{"compound": "TaZn3", "space_group": "Pm-3m", "method": "r²SCAN", "unit cell volume (4 atoms) [Å³]": 58.72}
{"compound": "Ga2BAs2Sb", "space_group": "#156", "method": "GGA-PBEsol", "unit cell volume (Z = 2) [Å³]": 256.0, "volume per atom [Å³]": 21.33}
{"compound": "LuGe2NbO8", "space_group": "#82", "method": "r²SCAN", "unit cell volume (24 atoms) [Å³]": 250.1}
{"compound": "TmScTeS2", "space_group": "#59", "method": "r²SCAN", "unit cell volume [Å³]": 270.0, "number of atoms in the cell": 10}
{"compound": "Sc3Al2N5", "space_group": "#166", "method": "PET-OMat-S (machine-learned potential)", "unit cell volume (hexagonal axes) [Å³]": 308.9, "number of formula units Z": 3, "volume per atom [Å³]": 10.30}
{"compound": "ScTaO4 (scandium tantalate)", "space_group": "#119", "method": "r²SCAN", "unit cell volume (12 atoms) [Å³]": 157.8}
{"compound": "Hf2Pt2InBi", "space_group": "#122", "method": "r²SCAN", "unit cell volume (Z = 4) [Å³]": 527.5}
{"compound": "Nb3Ru6MnFe2", "space_group": "Immm", "method": "GGA-PBEsol", "unit cell volume (Z = 2) [Å³]": 341.4}
{"compound": "CsTe2Se6", "space_group": "#166", "method": "PET-MAD-S 1.6 (machine-learned potential)", "unit cell volume (hexagonal axes, 54 atoms) [Å³]": 1920, "volume per atom [Å³]": 35.56}
{"compound": "FeCo2Pt", "space_group": "Pmmm", "method": "MACE-MPA-0 (machine-learned potential)", "unit cell volume [Å³]": 50.39, "number of formula units Z": 1}
{"compound": "In4TeSe2S", "space_group": "R3m", "method": "PET-MAD-S 1.6+D3(BJ) (machine-learned potential)", "unit cell volume (hexagonal axes) [Å³]": 716.9, "number of formula units Z": 3, "volume per atom [Å³]": 29.87}
{"compound": "CaCeP2", "space_group": "#141", "method": "r²SCAN", "unit cell volume [Å³]": 393.4, "number of formula units Z": 4}
{"compound": "CuFeSe2 (copper iron selenide)", "space_group": "#111", "method": "revTPSS", "unit cell volume (Z = 2) [Å³]": 161.4}
{"compound": "Ga3P2Sb", "space_group": "P3m1", "method": "PET-OMat-S (machine-learned potential)", "unit cell volume [Å³]": 142.5, "number of formula units Z": 1}
{"compound": "Sn2ZrTiO6", "space_group": "P4/mmm", "method": "GGA-PBEsol", "unit cell volume [Å³]": 130.4, "number of formula units Z": 1}
{"compound": "Sn3SiC4", "space_group": "P-6m2", "method": "r²SCAN+rVV10", "unit cell volume [Å³]": 125.4, "number of formula units Z": 1, "volume per atom [Å³]": 15.68}
{"compound": "NbPtB", "space_group": "Cmcm", "method": "r²SCAN", "unit cell volume (12 atoms) [Å³]": 152.0}
{"compound": "Ni3Au2", "space_group": "#166", "method": "SevenNet-0 (machine-learned potential)", "unit cell volume (hexagonal axes, 15 atoms) [Å³]": 215.3}
{"compound": "PbSrSn2O6", "space_group": "#123", "method": "GGA-PBEsol", "unit cell volume [Å³]": 134.8, "number of atoms in the cell": 10, "volume per atom [Å³]": 13.48}
{"compound": "PtPd2Ni4", "space_group": "R3m", "method": "GGA-PBEsol", "unit cell volume (hexagonal axes) [Å³]": 263.1, "number of formula units Z": 3, "volume per atom [Å³]": 12.53}
{"compound": "Sr2FeCrO5", "space_group": "Pmc21", "method": "r²SCAN+U", "unit cell volume (18 atoms) [Å³]": 240.7, "volume per atom [Å³]": 13.37}
{"compound": "MnGe2", "space_group": "#12", "method": "GGA-PBEsol", "unit cell volume [Å³]": 168.5, "number of atoms in the cell": 12, "volume per atom [Å³]": 14.04}
{"compound": "Mg5S2SeTe2", "space_group": "#119", "method": "GGA-PBE", "unit cell volume [Å³]": 558.8, "number of formula units Z": 2}
{"compound": "SrCa2Te3", "space_group": "#164", "method": "GAM", "unit cell volume [Å³]": 217.0, "number of atoms in the cell": 6}